First-principles data

Q: What does r²SCAN give for the (001) surface of MnAl (manganese aluminum) (Pmma, #51)?
A: The work function is 4.72 eV.

Q: What does HSE give for a (100)-oriented CdSn4Te5 surface (I4/m, #87) (4.9 Å thick film)?
A: The calculated band gap is 0.00 eV.

Task: estimate the r²SCAN result for orthorhombic antiperovskite Ca3PN (at T = 300 K).
Answer: lattice thermal conductivity (a) 2.9 W/(m K), lattice thermal conductivity (b) 3.6 W/(m K) and lattice thermal conductivity (c) 3.4 W/(m K)

Q: What does BEEF-vdW give for Ti3NbGe8 (C222, #21)?
A: The density of states within about 0.4 eV of the Fermi level is 0.341 states/eV per atom.

Task: estimate the r²SCAN result for La8ZnAl2 (Immm).
Answer: quadrupole coupling size (Al) 4.34 MHz and highest NQR line (Al) 1.30 MHz

Task: estimate the HSE result for YAgO2 (R-3m, #166) (wavelength: 193).
Answer: refractive index at 193 nm on HSE06's bands 1.72 and birefringence at 193 nm on HSE06's bands 0.518

Task: estimate the r²SCAN result for BaCr2S4 (Pmmn, #59).
Answer: distance to the next valence band of its spin 0.00 eV

Q: What does r2SCAN + spin-orbit coupling give for CB electrons in grossite calcium dialuminate?
A: The Seebeck coefficient at 600 K (doping 1e+18 per cm³) is -477 μV/K, the Seebeck coefficient at 600 K (doping 1e+19 per cm³) is -282 μV/K and the Seebeck coefficient at 600 K (doping 1e+20 per cm³) is -112 μV/K.

Q: What does PET-OMAD-S (machine-learned potential) give for In2Ga2AlP5 (Imm2)?
A: The lowest optical phonon at the zone centre (negative if imaginary) is 56.95 cm⁻¹.

Task: estimate the r²SCAN result for CaBi2SnO6 (R3).
Answer: energy above hull 39 meV/atom, cohesive energy 4.55 eV/atom, density 7.53 g/cm³ and formation energy with spin-orbit coupling -1.758 eV/atom

Q: What does r²SCAN give for SrMg2Pt (Cmcm)?
A: The elastic constant (C11) is 76.4 GPa, the elastic constant (C12) is 29.5 GPa, the elastic constant (C13) is 40.8 GPa, the elastic constant (C22) is 57.7 GPa, the elastic constant (C23) is 25.3 GPa and the elastic constant (C33) is 76.7 GPa.

Q: What does r2SCAN+rVV10 with HSE06 band edges give for O vacancy in SI2O6 (C2/c) (site 8f at 0.22 0.49 0.14)?
A: The zero phonon line (hole capture at charge -1) is 2.10 eV, the relaxation energy (hole capture at charge -1) is 0.99 eV, the mean phonon energy (hole capture at charge -1) is 42 meV, the classical barrier to nonradiative capture (hole capture at charge -1) is 0.31 eV, the emission peak if radiative (hole capture at charge -1) is 1.11 eV and the emission width at 300 K (hole capture at charge -1) is 0.59 eV.

Task: estimate the r2SCAN + spin-orbit coupling result for hole transport in ordered Hg0.5Zn0.5Se (Pmn2_1, #31) (remark: The undoped crystal's own electrons and holes change the coefficient by 10 μV/K or more up to 10¹⁸ per cm³ at 600 K and up to 10¹⁹ at 900 K, and the second set's often at heavier doping and lower temperature too. Those values, of which some even have their sign reversed, hang on the gap, and on giving electrons and holes the same relaxation time. r2SCAN usually makes a gap too narrow. HSE06 gives these bands a gap of 0.81 eV).
Answer: highest power factor over relaxation time (with a coefficient of at least 100 microvolt per K, 600 K) 11 ×10¹⁰ W/(m K² s) and highest power factor over relaxation time (with a coefficient of at least 100 microvolt per K, 900 K) 22 ×10¹⁰ W/(m K² s)

Q: What does r²SCAN give for Ta4MnAl7 (R-3m, #166)?
A: The spin polarisation of the current, negative for the minority spin is 0.00 %, the lowest plasma frequency of any direction is 2.03 eV, the highest plasma frequency of any direction is 2.83 eV, the resistivity times mean free path is 28.2 10⁻¹⁶ Ω m², the resistivity times mean free path, along the best axis is 24.3 10⁻¹⁶ Ω m² and the resistivity times mean free path, along the worst axis is 41.3 10⁻¹⁶ Ω m².

Task: estimate the r2SCAN+rVV10 result for orthorhombic TiGe2(111) deposited on orthorhombic Ca2Sn(100).
Answer: shortest distance across 2.67 Å and interface dipole 2.02 eV

Q: What does r²SCAN give for 99Ru Mössbauer spectroscopy of La2Co3RuP4 (P-4m2, #115)?
A: The isomer shift against Ru metal (Ru) is -0.38 mm/s, the quadrupole coupling (Ru) is -0.15 mm/s, the field gradient Vzz (Ru) is -1.96 ×10²¹ V/m² and the field gradient's asymmetry (Ru) is 0.00.